DFT results

Crystal; Space group; Theory; Formation energy per atom [eV atom⁻¹]
Li3FeF6; R3; PBE+U; -2.97